Calculations on CuMnF$_4$ (#12) with r²SCAN+U yield a saturation magnetic polarisation J$_s$ of 0.63 T and an energy advantage of parallel spin alignment over the best alternative arrangement of -62.8 meV per magnetic atom.
Calculations on Mn2SiO4 (I-42d) with r²SCAN yield a volumetric mass density of 3.92 g/cm³, a formation energy ΔE$_{cp}$ relative to the most competing phases of -13 meV/atom and an E$_{coh}$ per atom of 5.63 eV/atom. Experiment gives Mn2SiO4 (Pnma) a density of 4.129 g/cm³ (300 K).